| Formula | Symmetry | Case | Theory | Remark | Highest power factor over relaxation time (300 K) [×10¹⁰ W/(m K² s)] | Highest power factor over relaxation time (600 K) [×10¹⁰ W/(m K² s)] | Highest power factor over relaxation time (900 K) [×10¹⁰ W/(m K² s)] |
|---|---|---|---|---|---|---|---|
| CoAsS | No. 198 | mobile holes (h⁺) | r²SCAN+SOC | The undoped crystal's own electrons and holes change the coefficient by 10 μV/K or more up to 10¹⁸ per cm³ at 900 K, and the second set's often at heavier doping and lower temperature too. Those values hang on the gap, and on giving electrons and holes the same relaxation time. r2SCAN usually makes a gap too narrow. HSE06 gives these bands a gap of 1.72 eV | 30 | 61 | 77 |